formula; space group; method; result
hexagonal Nb₂Fe₃Ge; P6₃/mmc; r2SCAN meta-GGA; "nearest-neighbour Fe–Fe distance 2.36 angstrom; Fe–Ge nearest-neighbor distance 2.50 angstrom; Nb–Ge nearest-neighbor distance 2.85 angstrom"
monoclinic V₂F₇; P2₁; r2SCAN+U; V–F nearest-neighbor distance 1.71 angstrom
monoclinic Cd₂IBr₃; C2/m; r2SCAN+rVV10; "Cd–Br nearest-neighbor distance 2.74 angstrom; Cd–I nearest-neighbor distance 2.92 angstrom"
monoclinic K₃WF₇; Cm; r2SCAN+U; "W–F nearest-neighbor distance 2.01 angstrom; K–F nearest-neighbor distance 2.52 angstrom"
tetragonal Ba₂Cu₄SnSb₃; P-4m2; r2SCAN meta-GGA; "Cu–Sb nearest-neighbor distance 2.66 angstrom; Cu–Sn nearest-neighbor distance 2.73 angstrom; Ba–Cu nearest-neighbor distance 3.48 angstrom"
tetragonal Rb₂TlIrO₄; I-4m2; r2SCAN meta-GGA; "Ir–O nearest-neighbor distance 1.85 angstrom; Rb–O nearest-neighbor distance 2.76 angstrom; Tl–O nearest-neighbor distance 2.97 angstrom"
tetragonal Ag₂ZnAl; P4/mmm; r2SCAN meta-GGA; "Ag–Al nearest-neighbor distance 2.73 angstrom; Ag–Zn nearest-neighbor distance 2.73 angstrom"
trigonal NaTlSnBr₆; P-31c; r2SCAN+rVV10; "Sn–Br nearest-neighbor distance 2.63 angstrom; Na–Br nearest-neighbor distance 2.93 angstrom; Tl–Br nearest-neighbor distance 3.24 angstrom"
monoclinic barium gallate; Cc; r2SCAN meta-GGA; "Ga–O nearest-neighbor distance 1.85 angstrom; Ba–O nearest-neighbor distance 2.57 angstrom"
rhombohedral CaIr(BO₃)₂; R-3; r2SCAN meta-GGA; "B–O nearest-neighbor distance 1.38 angstrom; Ir–O nearest-neighbor distance 2.01 angstrom; Ca–O nearest-neighbor distance 2.35 angstrom"
monoclinic Ca₂Ru₂Ga₂C; C2/m; r2SCAN meta-GGA; "Ru–C nearest-neighbor distance 1.84 angstrom; Ru–Ga nearest-neighbor distance 2.47 angstrom; Ca–C nearest-neighbor distance 2.73 angstrom"
CaPtAs; I41md; r2SCAN meta-GGA; "Pt–As nearest-neighbor distance 2.41 angstrom; Ca–As nearest-neighbor distance 3.19 angstrom"